First-principles data

According to r²SCAN, La2MgNi2 in Cmmm has a cell volume V of 235.8 Å³ and a number of atoms in the cell of 10.